Computed values

Task: estimate the r2SCAN+rVV10 result for Y3Bi2Se [Immm, #71].
Answer: energy above hull 19 meV/atom, cohesive energy 4.89 eV/atom, states at Fermi level 0.33 per eV per atom, unenhanced Sommerfeld coefficient 4.62 mJ/(mol K²), density 7.38 g/cm³ and formation energy with spin-orbit coupling -1.406 eV/atom

Q: What does r2SCAN+rVV10 give for Ba8Rh2Pt [C2/m, #12]?
A: The energy above hull is 40 meV/atom, the cohesive energy is 3.52 eV/atom, the states at Fermi level is 0.68 per eV per atom, the unenhanced Sommerfeld coefficient is 17.6 mJ/(mol K²), the density is 4.89 g/cm³ and the formation energy with spin-orbit coupling is -0.266 eV/atom.

Q: What does DFT-r2SCAN give for ZrNb2N [P4/nmm, #129]?
A: The energy above hull is 50 meV/atom, the cohesive energy is 6.76 eV/atom, the states at Fermi level is 0.52 per eV per atom, the unenhanced Sommerfeld coefficient is 4.92 mJ/(mol K²) and the density is 7.86 g/cm³.

Task: estimate the DFT-r2SCAN result for Ba2WN3 [P-1, #2].
Answer: isochoric heat capacity (50 K) 42.6 J/(mol K), isochoric heat capacity (100 K) 76.8 J/(mol K), isochoric heat capacity (200 K) 108.0 J/(mol K), isochoric heat capacity (298 K) 123.6 J/(mol K), isochoric heat capacity (600 K) 141.0 J/(mol K) and isochoric heat capacity (1000 K) 146.4 J/(mol K)

Task: estimate the DFT-r2SCAN result for Mg2TaIr3 [Cmmm, #65].
Answer: energy above hull 0.0 meV/atom, cohesive energy 6.11 eV/atom, states at Fermi level 0.17 per eV per atom, unenhanced Sommerfeld coefficient 2.34 mJ/(mol K²), density 14.65 g/cm³ and formation energy with spin-orbit coupling -0.636 eV/atom

Q: What does DFT-r2SCAN give for Sc3Rh2Cu [P4/mmm, #123]?
A: The energy above hull is 7 meV/atom, the cohesive energy is 5.27 eV/atom, the states at Fermi level is 0.46 per eV per atom, the unenhanced Sommerfeld coefficient is 6.48 mJ/(mol K²) and the density is 6.70 g/cm³.

Q: What does PBEsol+DMFT give for CoPd2Sb8 [P-1, #2]?
A: The electronic heat capacity coefficient γ is 11.85 mJ/(mol K²).

Q: What does PET-OMAD-S (machine-learned potential) give for In2Al2PAs3 [P-4m2, #115]?
A: The lowest optical phonon at the zone centre (negative if imaginary) is 54.28 cm⁻¹, the mean linear thermal expansion coefficient at 300 K is 3.596 10⁻⁶/K, the mean Grüneisen parameter at 300 K is 0.444, the heat capacity at constant pressure at 300 K is 182.16 J/(mol K) and the entropy at 298.15 K is 257.12 J/(mol K).

Q: What does PET-OMAD-S (machine-learned potential) give for TiPtAl2 [P4/mmm, #123]?
A: The lowest optical phonon at the zone centre (negative if imaginary) is 111.3 cm⁻¹, the mean linear thermal expansion coefficient at 300 K is 13.59 10⁻⁶/K, the mean Grüneisen parameter at 300 K is 2.341, the heat capacity at constant pressure at 300 K is 92.64 J/(mol K) and the entropy at 298.15 K is 115.88 J/(mol K).

Q: What does DFT-r2SCAN give for Pr4O4Se3 [Amm2, #38]?
A: The isochoric heat capacity (50 K) is 70 J/(mol K), the isochoric heat capacity (100 K) is 143 J/(mol K), the isochoric heat capacity (200 K) is 214 J/(mol K), the isochoric heat capacity (298 K) is 242 J/(mol K), the isochoric heat capacity (600 K) is 265 J/(mol K) and the isochoric heat capacity (1000 K) is 271 J/(mol K).

Q: What does PET-MAD, harmonic, on a structure that the potential relaxed and DFT didn't give for ScTiPt2 [P21/m, #11]?
A: The ratio of the lowest phonon gap's upper edge to its lower (1 if there is no gap) by a learned potential is 1.09, the zero-point energy by a learned potential is 28.6 meV per atom and the vibrational entropy at 298 K by a learned potential is 144.0 J/(mol K).

Task: estimate the r2SCAN+rVV10 result for a-Al25.1Si12.4O62.5 (remark: a learned potential made the glass).
Answer: vibrational entropy at 300 K 1.62 k_B per atom and zero-point energy 96.1 meV/atom